Computed values

At the Stillinger-Weber (force field) level, orthorhombic CdS [Pmmn] shows a volume of the unit cell (Z = 6) of 351.4 Å³.
According to r2SCAN, cubic Cu$_6$VO$_8$Br [Fm$\bar{3}$m] has a cell volume (Z = 4) of 728.3 Å³.